1. cubic K3Bi (Fm-3m): PET-OMat-S (machine-learned potential) conventional cell volume (16 atoms) 666.8 Å³